Simulation summary

compound	symmetry	system	functional	result
SnLi2O3	C2/m	-	r2SCAN	shear modulus 58 GPa; Young modulus 145 GPa
Al8Mn3O18	P2/c	-	r²SCAN+U	shear modulus 152 GPa; Young modulus 377 GPa
AuAg	I4_1/amd	-	r2SCAN	shear modulus 28 GPa; Young modulus 78 GPa
Cr3MnB2	Fmm2	-	r2SCAN	shear modulus 188.7 GPa; Young modulus 444 GPa
trirutile TiLi2F6	-	-	r²SCAN+rVV10	shear modulus 34 GPa; Young modulus 85 GPa
CsBaBi	F-43m	-	r²SCAN+rVV10	shear modulus 5 GPa; Young modulus 14 GPa
double perovskite AgTlCs2Br6	-	-	r2SCAN	shear modulus 10 GPa; Young modulus 27 GPa
Tc4MoN3	P-6m2	-	r2SCAN	shear modulus 174 GPa; Young modulus 450 GPa
Al2TcCr	Fm-3m	-	r2SCAN	shear modulus 80 GPa; Young modulus 205 GPa
K3AuSe2	R-3c	-	r²SCAN+rVV10	shear modulus 8.4 GPa; Young modulus 22.2 GPa
In2La	Imma	non-spin-polarized	r2SCAN	shear modulus 31 GPa; Young modulus 79 GPa
SrYbSi2P4	C2	-	r²SCAN+rVV10	shear modulus 25 GPa; Young modulus 66 GPa
MoSi2-type ZnTi2	-	-	PBE	shear modulus 48 GPa; Young modulus 125 GPa
CsCd4Sb3	R-3m	-	r²SCAN+rVV10	shear modulus 15 GPa; Young modulus 40 GPa
AlKSiS4	I-4	-	r2SCAN	shear modulus 16.5 GPa; Young modulus 41.5 GPa
A15 V3Sn	Pm-3n	no spin	r2SCAN	shear modulus 26 GPa; Young modulus 75 GPa
SrTm2UO7	Cmcm	-	r2SCAN	shear modulus 70 GPa
cubic ZrPbO3	Pm-3m	-	r2SCAN	shear modulus 85 GPa; Young modulus 219 GPa
Au2ZnNa2Te3	P6_3mc	-	r2SCAN	shear modulus 14 GPa; Young modulus 37 GPa
Al4TiScSi2	P-4m2	non-spin-polarized	PBE	shear modulus 87 GPa; Young modulus 204 GPa
BeZr2B3	P-6m2	-	r2SCAN	shear modulus 190 GPa; Young modulus 438 GPa
C40 TaGe2	-	-	r2SCAN	shear modulus 116.5 GPa; Young modulus 282 GPa
KNaAu2O4	C2/m	-	r²SCAN+rVV10	shear modulus 24 GPa; Young modulus 63 GPa
rutile-type OsO2	-	-	PBE	shear modulus 101 GPa; Young modulus 270 GPa